{"compound": "Cs16PbTh7Se24", "space_group": "No. 8", "method": "HSE06 hybrid DFT", "volume of the conventional unit cell [Å³]": 3703, "number of formula units Z": 2, "volume per atom [Å³]": 38.57}
{"compound": "SnGeBi2Sb2Se8", "space_group": "No. 3", "method": "GGA-PBE", "volume of the conventional unit cell (14 atoms) [Å³]": 407.7}
{"compound": "Au2Al2S3Te", "space_group": "No. 5", "method": "GGA-PBEsol", "remark": "doubtful: two programs disagree under PBEsol", "volume of the conventional unit cell [Å³]": 358.5, "number of atoms in the cell": 16, "volume per atom [Å³]": 22.40}
{"compound": "antifluorite Na2O", "method": "GGA-PBE", "volume of the conventional unit cell [Å³]": 174.7, "number of atoms in the cell": 12}